Computed values

MoNiAs$_{2}$ (P6$_{3}$/mmc) by PBEsol+DMFT -> electronic heat capacity coefficient γ 3.488 mJ/(mol K²)
Ru$_{3}$TaGe$_{2}$ (P4/mmm) by r2SCAN -> energy above hull 111 meV/atom, cohesive energy 6.05 eV/atom, states at Fermi level 0.49 per eV per atom, unenhanced Sommerfeld coefficient 6.90 mJ/(mol K²), density 12.19 g/cm³, formation energy with spin-orbit coupling -0.280 eV/atom
CuV (P4/mmm) by PBEsol+DMFT -> electronic heat capacity coefficient γ 6.978 mJ/(mol K²)
Cu$_{6}$Sn$_{5}$ with 1 of 12 Cu atoms replaced by Pt by r2SCAN -> volume change on forming from the elements -6.01 %, heat of formation -0.1004 eV/atom, energy above competing phases 0.0085 eV/atom